Simulation summary

1. NiCoOsSi<sub>6</sub> (P3m1): MACE-MPA-0 (machine-learned potential) volume of the conventional unit cell (9 atoms) 125.0 Å³
2. Sn<sub>4</sub>CoLi (I4/mcm): DFT-PBEsol unit cell volume (24 atoms) 471.1 Å³, volume per atom 19.63 Å³
3. Sc2MgP2 (P4/mbm): DFT (r2SCAN) unit cell volume 177.7 Å³, number of formula units Z 2, volume per atom 17.77 Å³
4. SnAlAgSe<sub>4</sub> (I-4): r2SCAN+rVV10 unit cell volume (Z = 2) 371.6 Å³
5. In<sub>2</sub>SmLu (Fm-3m): DFT-PBE (remark: not the ground state) unit cell volume 440.2 Å³, number of formula units Z 4
6. Nd<sub>3</sub>SbSe<sub>2</sub> (Immm): DFT (r2SCAN) conventional cell volume (12 atoms) 344.5 Å³, volume per atom 28.71 Å³
7. GaAlSb2 (Pmc21): PET-MAD-S 1.6+D3(BJ) (machine-learned potential) unit cell volume 230.1 Å³, number of atoms in the cell 8, volume per atom 28.76 Å³
8. AuNiTi<sub>4</sub> (P4/mmm): vdW-DF3-opt2 cell volume (6 atoms) 93.31 Å³
9. ZnAgAu<sub>2</sub> (C2/m): SevenNet-0 (machine-learned potential) (remark: doubtful: it relaxed to a cell whose proportions differ from the given one's by over 8%) volume of the conventional unit cell (8 atoms) 138.3 Å³
10. VO<sub>2</sub> (P2<sub>1</sub>/c): DFT-PBEsol cell volume (12 atoms) 108.0 Å³
11. LuB<sub>3</sub> (Amm2): DFT (r2SCAN) volume of the unit cell (64 atoms) 664.3 Å³, volume per atom 10.38 Å³
12. L10 FeNi (P4/mmm): DFT-PBE conventional cell volume (Z = 1) 22.72 Å³, volume per atom 11.36 Å³
13. PdTi<sub>3</sub>O (Pm-3m): DFT-PBE cell volume V 69.10 Å³, number of atoms in the cell 5
14. PbBaFr<sub>2</sub>F<sub>6</sub> (R3): hybrid DFT (HSE06) unit cell volume (hexagonal axes) 734.0 Å³, number of formula units Z 3
15. Pb<sub>4</sub>Si<sub>4</sub>C<sub>5</sub>Ge<sub>3</sub> (Pm): DFT (r2SCAN) unit cell volume (16 atoms) 293.6 Å³, volume per atom 18.35 Å³
16. Al<sub>3</sub>Sr<sub>2</sub>Ge (Pmm2): DFT (r2SCAN) cell volume V 161.6 Å³, number of atoms in the cell 6
17. Cd<sub>4</sub>PbSe<sub>5</sub> (C2/m): DFT (LDA) unit cell volume (20 atoms) 451.9 Å³, volume per atom 22.60 Å³
18. AuAlSe2 (I-42d): SevenNet-0 (machine-learned potential) volume of the conventional unit cell (16 atoms) 406.9 Å³
19. Ru<sub>8</sub>HfSi<sub>7</sub> (R-3m): DFT (r2SCAN) volume of the unit cell (hexagonal axes, 48 atoms) 619.7 Å³
20. SiH<sub>3</sub>F (Pnma): r2SCAN+D4 unit cell volume (Z = 4) 257.2 Å³
21. GaIn<sub>3</sub>P<sub>3</sub>As (Pm): hybrid DFT (HSE06) unit cell volume 199.4 Å³, number of atoms in the cell 8
22. CuCsFr<sub>3</sub>Br<sub>3</sub> (Amm2): DFT-PBEsol volume of the unit cell 774.3 Å³, number of atoms in the cell 16
23. W<sub>8</sub>Sn<sub>7</sub>PdO<sub>32</sub> (C2): DFT (r2SCAN) unit-cell volume 1316 Å³, number of atoms in the cell 96
24. TiMnGe (P-62m): DFT-PBEsol volume of the conventional unit cell (Z = 3) 120.1 Å³, volume per atom 13.35 Å³
25. Cd<sub>2</sub>SSe (I4<sub>1</sub>/amd): DFT-PBEsol volume of the unit cell 337.0 Å³, number of formula units Z 4
26. ZnHgSeTe (Pmm2): DFT-PBE volume of the unit cell 119.4 Å³, number of formula units Z 1
27. CuSr<sub>2</sub>F<sub>6</sub> (Cmce): PET-OMat-S (machine-learned potential) cell volume V 558.5 Å³, number of formula units Z 4, volume per atom 15.51 Å³
28. SnNi (P6<sub>3</sub>/mmc): DFT-PBEsol cell volume V (4 atoms) 67.02 Å³
29. AgTa<sub>3</sub> (Pm-3n): rev-vdW-DF2 unit cell volume (Z = 2) 141.5 Å³
30. cubic PbTiO3 (Pm-3m): DFT-PBE unit cell volume (Z = 1) 62.27 Å³, volume per atom 12.45 Å³
31. Bi<sub>2</sub>Te<sub>2</sub>Se (R-3m): PET-OMat-S+D3(BJ) (machine-learned potential) cell volume (hexagonal axes) 474.3 Å³, number of formula units Z 3
32. Ce<sub>3</sub>BaN (Pm-3m): DFT-PBE volume of the conventional unit cell (Z = 1) 127.0 Å³, volume per atom 25.39 Å³